Calculated properties

According to r2SCAN+SOC, P<sub>4</sub>O<sub>7</sub>S [P-1, No. 2] has a VB spin splitting of 0.00 meV, a valence-band spin-splitting coefficient α of 0.00 eV Å, a conduction-band spin splitting of 0.00 meV and a CB spin-splitting coefficient α of 0.00 eV Å.